DFT results

tetragonal UPSe (space group P4/nmm) was studied in r²SCAN, where its density of states within about 0.2 eV of the Fermi level equals 0.866 states/eV per atom, its spin polarisation near the Fermi level equals 84.91 % and its largest spin moment on one atom equals 2.418 μB. As measured, it has an ordered moment of 1.4 μB (ZrSiS type, for U).

Within r²SCAN, monoclinic Ca2TiO9P2 (space group Cc) is found to have an elastic constant (C46) of 7.1 GPa.

Within DD-RSH-CAM with spin-orbit coupling, tetragonal niobyl phosphate (space group P42/m) is found to have a calculated excess of the least direct gap over the band gap by DD-RSH-CAM of 0.15 eV.

Within r²SCAN, SrGa2Sn3 (space group Pnma) is found to have an energy of formation of -0.31 eV per atom.

tetragonal InNi2Mg (space group P4/mmm) was studied in r²SCAN, where its interband ε2 (3 eV) equals 10 and its interband ε2 (5 eV) equals 7.2.

Within r2SCAN+rVV10, Cs3PaPu2Te6 (space group C2/m) is found to have a volume of 40.9 Å³ per atom.

Ni-diopside (NiCaSi2O6) was studied in r2SCAN+U, where its hole mass (at 4° from c) equals 4.6 m_e, its hole mass (along b) equals 5.3 m_e and its hole mass (at 4° from the normal to the bc plane) equals 12 m_e.

I41/amd TiO2(112)/R-3 MnTiO3(01-12) was studied in r2SCAN+rVV10 with HSE06 band edges, where its valence offset (film less substrate) equals -1.51 eV and its conduction offset (film less substrate) equals -1.28 eV.

La2Pt (space group Pnma) was studied in r²SCAN, where its least unscreened plasma energy over polarisations equals 2.33 eV, its lowest plasmon equals 10.91 eV, its plasmonic quality −ε1/ε2 at 633 nm equals 0.41, its sunlight absorbed by an opaque piece equals 41 % and its daylight through a 10 nm film equals 30 %.

tetragonal Ga3Au4Ca2Ge (space group P-4m2) was studied in r²SCAN, where its electrons per atom (filled shells, Ge 4s) equals 1.6, its band centre from the Fermi level (filled shells, Ge 4s) equals -8.59 eV, its electrons per atom (filled shells, Ge 4p) equals 3.1 and its band centre from the Fermi level (filled shells, Ge 4p) equals -3.49 eV.

Mg2CdZnO4 (space group Cmmm) was studied in SCAN (remark: doubtful: it includes the strain energy of another functional's geometry), where its energy of formation equals -2.16 eV per atom.

rhombohedral lithium hexachloroiridate(IV) (space group R-3) was studied in HSE06, where its calculated band gap equals 0.93 eV.

Within r²SCAN, tetragonal BiYCeO2 (space group I4mm) is found to have a states at the Fermi level of 0.50 per eV per atom.

Within r2SCAN+rVV10 shifted to the HSE06 gap, monoclinic CH3ClN4O4 (space group P21/c) is found to have a refractive index at 589 nm (at 17° from c) of 1.55, a refractive index at 589 nm (at 31° from a) of 1.70 and a refractive index at 589 nm (along b) of 1.71.

Within r²SCAN, tin-119 Mössbauer spectra of orthorhombic SnNi5Lu (space group Pnma) is found to have an isomer shift against CaSnO3 or SnO2 (Sn) of 1.41 mm/s, a quadrupole splitting (Sn) of 0.67 mm/s, a field gradient Vzz (Sn) of -7.24 ×10²¹ V/m² and a field gradient's asymmetry (Sn) of 0.88.

tetragonal PdBaGe3 (space group I4mm) was studied in HSE06, where its lowest optical phonon at the zone centre (negative if imaginary) equals 98.69 cm⁻¹.

PtTeF2 (space group P21/m) was studied in HSE06, where its calculated band gap equals 1.91 eV.

Within r²SCAN, tetragonal PdVTi2 (space group P4/mmm) is found to have a bulk modulus of 141 GPa.

Within r2SCAN+rVV10, P63/mmc Zr(0001) on P-4m2 Si3Ge(110) [diamond structure (100)] (remark: this method failed a lab check: work of separation) is found to have a work of separation of 3.42 J/m².

orthorhombic W12MoNb2Ta (space group Fmmm) was studied in HSE06, where its calculated band gap equals 0.00 eV.

tetragonal BaRb2P4O12 (space group I-4) was studied in r²SCAN, where its nearest neighbours (P–O) equals 1.48 Å, its nearest neighbours (Ba–O) equals 2.67 Å and its nearest neighbours (Rb–O) equals 2.94 Å.

a (210)-oriented orthorhombic TlCs2Sb3As4 surface (space group P212121) was studied in r2SCAN+rVV10 (remark: perhaps lowered by a distortion), where its surface energy equals 0.25 J/m².

Within r²SCAN, monoclinic PaBa2TlO6 (space group C2/m) is found to have an energy above hull of 0.0 meV/atom, a cohesive energy of 5.83 eV/atom, a density of 8.04 g/cm³ and a formation energy with spin-orbit coupling of -2.869 eV/atom.

Within r2SCAN+rVV10, tetragonal SnIn4Te5 (space group I4/mmm) is found to have a states at the Fermi level per eV per atom of its element (In 5s) of 0.40, a states at the Fermi level per eV per atom of its element (In 5p) of 0.18, a states at the Fermi level per eV per atom of its element (Sn 5s) of 0.071, a states at the Fermi level per eV per atom of its element (Sn 5p) of 0.27, a states at the Fermi level per eV per atom of its element (Te 5s) of 0.023 and a states at the Fermi level per eV per atom of its element (Te 5p) of 0.41.